DFT results

At the r2SCAN meta-GGA level, ReNa2O3 (P6_3/mcm, hexagonal) shows an electron density-of-states effective mass of 8.7 m_0, a conduction-band effective DOS at room temperature of 6.4e+20 cm⁻³, a splitting between the lowest and second-lowest conduction bands of 0.28 eV, a hole effective mass mh* of 3.5 m_0, a valence band DOS mass of 7.0 m_0 and an effective density of states in the valence band at room temperature of 4.7e+20 cm⁻³.
According to r²SCAN+rVV10, Bi4Zr (I-42m, tetragonal) has a DOS at the Fermi level of 0.53 per eV per atom.
At the r2SCAN meta-GGA level, AgRhCa2 (P4/mmm, tetragonal) shows an ε2^inter(3 eV) of 5.2 and an ε2^inter(5 eV) of 4.6.
At the r2SCAN meta-GGA level, AgCa2P (P2_1/m, monoclinic) shows an electron band mass of 0.32 m_0.